Computed values

| Crystal | Space group | Case | Theory | Remark | Result |
|---|---|---|---|---|---|
| C20H18F8I2N4O2 | P-1 | - | r2SCAN+rVV10 | - | energy above hull 309 meV/atom; cohesive energy 4.72 eV/atom; density 2.15 g/cm³; formation energy with spin-orbit coupling -0.437 eV/atom |
| BaSrO2 | R-3m | - | r2SCAN | - | hole mass (in the ab plane) 1.9 m_e; hole mass (along c) 1.9 m_e |
| Ba2LaPaS6 | P2_1/c | - | r2SCAN+rVV10 | - | energy above hull 0.0 meV/atom; cohesive energy 5.71 eV/atom; density 4.79 g/cm³; formation energy with spin-orbit coupling -2.315 eV/atom |
| Hg2Cd2ZnTe5 | I-4m2 | Te vacancy, Wyckoff site 2c, atomic coordinates 0, 0.5, 0.25 | HSE06 | - | transition level above valence band (+2/0) 0.59 eV; transition level below conduction band (+2/0) 0.28 eV |
| BaGeTeO6 | P312 | - | r2SCAN | - | rms displacement at 298 K (O, c) 0.093 Å; rms displacement at 298 K (O, perpendicular to c) 0.086 Å |
| SnHg3STe3 | Pmm2 | - | N12 | - | density of states within about 0.2 eV of the Fermi level 0.298 states/eV per atom |
| Sc3Mg2Zn2 | C2/m | - | r2SCAN | - | states at the Fermi level per eV per atom of its element (Sc 3d) 1.49; states at the Fermi level per eV per atom of its element (Zn 3d) 0.014 |
| Ta3Ru4Zn | R-3m | - | HSE06 | - | density of states within about 0.2 eV of the Fermi level 0.290 states/eV per atom |
| Ca5LaPt6 | Cmmm | - | r2SCAN | - | reflectance (450 nm) 51 %; reflectance (550 nm) 65 %; reflectance (633 nm) 67 %; reflectance (650 nm) 67 % |
| SrCaCu(PO4)2 | Cm | - | r2SCAN+U | - | density 3.59 g/cm³; energy above competing phases 11 meV/atom |
| Si(111)–Sc5Si3 interface, with segregated F | - | - | r2SCAN | - | interface energy -0.98 J/m² |
| InxAl1−xAs (x = 0.4375)/InxGa1−xAs (x = 0.625) heterostructure, pseudomorphic on InP(001) | - | - | HSE06+SOC | - | electron barrier from the first layer into the second -0.677 eV; hole barrier from the first layer into the second -0.315 eV; calculated first layer's gap 1.53 eV; calculated second layer's gap 0.536 eV |
| C12H4Cl4S4 | P2_1/c | pressure: 1 GPa | HSE06+D3(BJ) | doubtful | mean electron mass 9.15 m_e |
| Rb6Sn5I6F10 | C2/m | - | r2SCAN+rVV10 | - | vibrational free energy (50 K) 24 meV/atom; vibrational free energy (100 K) 15 meV/atom; vibrational free energy (200 K) -14 meV/atom; vibrational free energy (298 K) -55 meV/atom; vibrational free energy (600 K) -223 meV/atom; vibrational free energy (1000 K) -505 meV/atom |
| PtPd2Au | P4/mmm | - | PBEsol+SOC | - | density of states within about 0.2 eV of the Fermi level 1.179 states/eV per atom; mean Fermi velocity 3.179 10⁵ m/s |
| EuMgCdAs2 | P3m1 | - | r2SCAN | - | colour CIELAB (L*) 64; colour CIELAB (a*) -1; colour CIELAB (b*) -8; colour CIELAB (C*) 8 |
| ScNi9Sb2 | P4/mmm | - | r2SCAN | - | width of hyperbolic range 0.00 eV; mean interband ε2 from 800 to 2500 nm 53 |
| Fm-3m Rb2PtCl6(111) on C2/m MnPS3(001) | - | - | r2SCAN+rVV10 | - | work of separation 0.25 J/m²; shortest distance across 3.67 Å; interface dipole -0.04 eV |
| LaRh3SiB | Cmcm | - | r2SCAN | - | colour CIELAB (L*) 75; colour CIELAB (a*) 2; colour CIELAB (b*) 0.00; colour CIELAB (C*) 2 |
| CaAl2SiO6 | Cc | - | r2SCAN | - | static permittivity 9 |
| Sr2Ir4InSb3 | P-4m2 | - | r2SCAN | - | field gradient Vzz (Sr) 2.61 ×10²¹ V/m²; field gradient's asymmetry (Sr) 0.26; quadrupole coupling size (Sr) 19.3 MHz; highest NQR line (Sr) 3.19 MHz; field gradient Vzz (In) -5.64 ×10²¹ V/m²; field gradient's asymmetry (In) 0.00 |
| CrIr5 | Cmmm | - | r2SCAN | - | reflectance (450 nm) 69 %; reflectance (550 nm) 69 %; reflectance (633 nm) 70 %; reflectance (650 nm) 70 % |
| BaScCoO6 | P312 | - | BLYP | doubtful: it includes the strain energy of another functional's geometry | energy of formation -1.8 eV/atom |
| CrNiP | Pnma | - | r2SCAN | - | energy of formation -0.6 eV/atom |